Calculated properties

At the AM05 level, a 2D form of AgP₂BiSe₆ (remark: doubtful) shows a hole conductivity effective mass (directional harmonic mean) of 1.017 m_0. At the r2SCAN+rVV10 level, monoclinic MnGeSe₃ [P2₁/m, #11] shows a Fermi-level density of states of 0.41 per eV per atom. According to DFT (r2SCAN), cubic Ca₂Pd₆Be [Fm-3m, #225] has a B_0 of 112 GPa. According to DFT (r2SCAN), orthorhombic Ta₆Rh₅Pt [Immm, #71] has a Fermi-level density of states of 0.67 per eV per atom. According to DFT (r2SCAN), the tetragonal YbMo₂Al₄(110) surface [I4/mmm, #139] (Al termination above 2 Mo) has an E_vac − E_F of 4.80 eV. At the DFT (r2SCAN) level, tetragonal YPtCuSi₂ [I-4m2, #119] shows a worst-axis resistivity scaling figure of merit ρ_0 × λ of 16.2 ×10⁻¹⁶ Ω m². According to r2SCAN + spin-orbit coupling, monoclinic Rb₃HSe₂O₈ [C2/m, #12] has an E_g (r2SCAN+SOC) of 4.69 eV. At the r2SCAN with HSE06 band edges level, a vacancy on the zinc sublattice (V_{Zn}) in chalcopyrite-type ZnSiP₂ shows an unpaired electron number in the q = -1 state of 1 and an unpaired electron number in the q = -2 state of 0.00. According to DFT (PBEsol), cubic V₆GaIr [Pm-3, #200] (superlattice period 1 + 1) has a ρ of 8.954 g/cm3, a mean distance to the closest neighbouring atom of 2.406 Å, a cell length a of 4.722 Å, an average nearest-neighbor distance around Ir (CN = 12) of 2.632 Å and an average nearest-neighbor distance around Ga (CN = 12) of 2.647 Å. According to r2SCAN with HSE06 band edges, O vacancy in Tm4O4(BO3)Cl [P21/c] (site 4e at 0.08 0.62 0.59) (remark: further charges may be stable; 4f levels left out) has a (2+/+) thermodynamic transition level above the valence band edge of 3.99 eV, a (2+/+) thermodynamic transition level below the conduction band edge of 2.55 eV, a (+/0) thermodynamic transition level above the valence band edge of 4.54 eV, a (+/0) thermodynamic transition level below the conduction band edge of 1.99 eV, a (0/-) thermodynamic transition level above the valence band edge of 5.77 eV and a (0/-) thermodynamic transition level below the conduction band edge of 0.76 eV. At the DFT (LDA) level, tetragonal Al₂ScSn [P4/mmm, #123] shows an E_form of -0.41 eV atom⁻¹. At the OFR2 level, monoclinic Sr₂HfH₈ [C2/m, #12] shows a density of states within about 0.4 eV of the Fermi energy of 0.108 states/eV per atom. According to r2SCAN+U and HSE06, Ba3MnNb2O9 [P-3m1] has a high-frequency dielectric constant of 4.49, a lattice contribution to the static dielectric constant of 53.5, an index of refraction (n) of 2.12, a Δn of 0.025, a reflectance R (hν < E_g) of 0.129 and an electronic polarisability of 27.1 Å³ per formula unit. At the DFT (r2SCAN) level, cubic TiWMnFe [F-43m, #216] shows a net magnetization of 0.00 μ_B/atom. At the hybrid DFT (HSE06) level, hexagonal ordered Ba₀.₅Sr₀.₅S [P6₃/mmc, #194] shows a calculated bandgap of 3.10 eV. At the DFT (r2SCAN) level, YAgZn10 [Pmmm] shows a Re ε_r at 633 nm wavelength of -2.0 and an ε_2 at 633 nm of 28. According to DFT (r2SCAN), orthorhombic LaRuSn₂ [Cmcm, #63] has a bare Drude plasma energy of 4.04 eV, a lowest of the three principal unscreened plasma energies of 2.66 eV, a lowest bulk plasmon energy of 13.43 eV, a solar energy absorption of an opaque layer of 47 %, a visible light transmission (VLT) through a 10 nm film of 38 % and a bandwidth of hyperbolic dispersion of 0.00 eV. According to DFT (r2SCAN), monoclinic CsCr₃V₂Se₈ [C2/m, #12] has an E_form of -1.02 eV atom⁻¹. At the DFT (r2SCAN) level, Ca3Mg3Zn8 [Immm] shows an elastic stiffness constant C44 of 29.6 GPa, an elastic stiffness constant C55 of 22.6 GPa and an elastic stiffness constant C66 of 38.7 GPa. According to hybrid DFT (HSE06), the (010) surface of Cu5P2 [Ibam] (11.1 Å film) has an E_vac − E_F of 4.60 eV. According to DFT (r2SCAN), HfZr9Zn2 [P4/mmm] has an elastic stiffness constant C11 of 134 GPa, an elastic stiffness constant C12 of 80.3 GPa, an elastic stiffness constant C13 of 73.2 GPa, an elastic stiffness constant C33 of 140 GPa, an elastic stiffness constant C44 of 53.6 GPa and an elastic stiffness constant C66 of 64.7 GPa. According to r2SCAN with HSE06 band edges, a vanadium-for-tin substitution in kesterite Cu₂BeSnSe₄ has an unpaired electron number in the q = +1 state of 0.00, an unpaired electron number in the q = 0 state of 1 and an unpaired electron number in the q = -1 state of 2. At the DFT (r2SCAN) level, Ba2MgWN4 [Pmmn] shows an energy above the ground-state hull of 39 meV/atom, a cohesive energy per atom of 5.19 eV atom⁻¹, a ρ of 6.24 g/cm3 and a SOC-corrected formation energy of -1.073 eV atom⁻¹. At the HSE06 with spin-orbit coupling where it matters, averaged at 300 K, over all directions level, AlGeO3 [P-31m] (carriers: both) shows a HSE06 mean hole effective mass m_h* of 0.70 m_0.